Calculated properties

[GGA-PBEsol] F6SrV (R-3m), no spin: ΔE with respect to the FM-initialized state = 254.5 meV per V atom